Calculated properties

At the PBEsol level, Co1 F6 In1 [R-3] shows a unit-cell volume (hexagonal axes, 24 atoms) of 321.2 Å³.

According to PET-MAD-S 1.6 (machine-learned potential), Au1 Fr1 Se1 [Cmcm] (remark: doubtful: it relaxed to a cell whose proportions differ from the given one's by over 8%) has a volume of the unit cell (12 atoms) of 467.3 Å³.

According to PBE, F3 Y1 [P-3m1] has a unit-cell volume (4 atoms) of 60.30 Å³ and a volume per atom of 15.07 Å³.

According to EAM (force field), TiAl6 [C2/m] has a unit cell volume (Z = 2) of 236.7 Å³.

According to r2SCAN, KRuS3 [R-3m] has a unit cell volume (hexagonal axes) of 688.0 Å³ and a number of formula units Z of 6.

According to r2SCAN, Ca1 N2 Ta1 [R-3m] has a volume of the unit cell (hexagonal axes, Z = 3) of 144.1 Å³ and a volume per atom of 12.01 Å³.

At the PBE level, Al2 Mo1 [Fm-3m] shows a unit-cell volume (Z = 4) of 225.8 Å³.

At the r2SCAN level, Li4 Mg9 O16 Ta2 [R-3m] shows a unit cell volume (hexagonal axes) of 914.2 Å³ and a number of atoms in the cell of 93.

According to r2SCAN, Ba2 Sn2 Te1 [R-3m] has a unit cell volume (hexagonal axes, 15 atoms) of 582.2 Å³.

According to r2SCAN+rVV10, GaPaBr6 [C2/m] has a volume of the conventional unit cell of 559.8 Å³, a number of atoms in the cell of 16 and a volume per atom of 34.99 Å³.

According to r2SCAN, Ca5 In4 Mg4 [I4/m] has a volume of the unit cell of 746.5 Å³ and a number of atoms in the cell of 26.

At the MACE-MPA-0 (machine-learned potential) level, Cd1 Li2 Se3 Si1 Te1 [Cm] shows a unit-cell volume of 419.5 Å³ and a number of atoms in the cell of 16.

According to r2SCAN+rVV10, Mo1 S1 Te1 [R3m] has a unit cell volume (hexagonal axes) of 193.0 Å³ and a number of atoms in the cell of 9.

According to PBEsol, β-MoB2 [R-3m] has a unit cell volume (hexagonal axes) of 162.4 Å³ and a number of formula units Z of 6.

At the PBE level, Al3 P1 Sb2 [I-4m2] shows a volume of the unit cell (Z = 2) of 322.1 Å³.

At the r2SCAN+rVV10 level, AlSnAsO4 [Pnma] shows a volume of the unit cell of 362.0 Å³ and a number of formula units Z of 4.